Simulation summary

At the DFT (r2SCAN) level, protoenstatite (MgO₃Si) shows an average electron effective mass of 0.45 mₑ.
At the vdW-DF-cx level, Y4S3O4 (Amm2) (at 4.5 GPa) shows an average electron effective mass of 0.37 mₑ.
According to DFT (LDA), tetragonal Cu₂HgS₄Ti (I-42m) ([100] axis strained uniaxially by +2.25%) (remark: doubtful: the gap is so narrow that the bands may be inverted) has an average electron effective mass of 0.65 mₑ.
According to r2SCAN+rVV10, triclinic C₂₀H₂₂MnN₁₂O₄ (P-1) has an average electron effective mass of 2.90 mₑ.
According to DFT (r2SCAN), trigonal Cr₂KO₈Tl₃ (P-3m1) has an average electron effective mass of 1.70 mₑ.
According to r2SCAN+rVV10, Rb2CaUS4 (P2/m) has an average electron effective mass of 3.30 mₑ.
According to r2SCAN+U, monoclinic Mn₅(SO₃)₂(SO₄)(OH)₄·2H₂O (P2₁/m) has an average electron effective mass of 0.85 mₑ.
According to DFT (r2SCAN), rhombohedral CuO₈Se₂Tl (R-3) has an average electron effective mass of 4.90 mₑ.
At the DFT (r2SCAN) level, triclinic BiF₅Pb (P1) shows an average electron effective mass of 1.30 mₑ.
According to r2SCAN+rVV10, tetragonal AsGa (P4₂/mnm) has an average electron effective mass of 0.23 mₑ. As measured, AsGa (zincblende, F-43m) has an electron mass of 0.068 m_e.
According to DFT (r2SCAN), monoclinic F₆Fr₅Rb (C2/m) has an average electron effective mass of 0.36 mₑ.
At the rVV10 level, triclinic C₆H₁₂N₂S₄ (P-1) (at 1 gigapascals) (remark: doubtful) shows an average electron effective mass of 0.52 mₑ.
According to r2SCAN+rVV10, hexagonal AlLa₃Se₇Ti (P6₃) has an average electron effective mass of 2.10 mₑ.
According to r2SCAN+rVV10, Pd(NH3)2(NO2)2 (P-1) has an average electron effective mass of 1.90 mₑ.
According to DFT (r2SCAN), hexagonal F₂IRb (P6₃/mmc) has an average electron effective mass of 0.86 mₑ.
At the DFT-PBEsol level, K2NaLiTe2 (P-4m2) shows an average electron effective mass of 0.22 mₑ.